Simulation summary

SrMg<sub>2</sub>ZnGe (strontium magnesium zinc germanide) (space group I4mm, tetragonal) by DFT-r2SCAN => CIELAB lightness L* 82, CIE a* -1, CIE 1976 b* coordinate 9, C*<sub>ab</sub> 9
Sc5Mg2Rh2In (space group P4/mbm) by DFT-r2SCAN => CIELAB lightness L* 76, CIE a* 1, CIE 1976 b* coordinate 4, C*<sub>ab</sub> 4
La<sub>2</sub>Ag<sub>5</sub>Zn<sub>5</sub> intermetallic (space group Pmmm, orthorhombic) by DFT-r2SCAN => CIELAB lightness L* 85, CIE a* -2, CIE 1976 b* coordinate 11, C*<sub>ab</sub> 11
SrCa<sub>2</sub>Zn<sub>4</sub> intermetallic (space group Immm, orthorhombic) by DFT-r2SCAN => CIELAB lightness L* 88, CIE a* 3, CIE 1976 b* coordinate 3, C*<sub>ab</sub> 4